Q: What does r2SCAN+rVV10 give for RbK2BAs2 (C2/c)?
A: The occupied As 4s band center relative to the valence band maximum is -9.67 eV, the number of electrons in occupied 4p states per As atom is 4.1 and the occupied As 4p band center relative to the valence band maximum is -1.61 eV.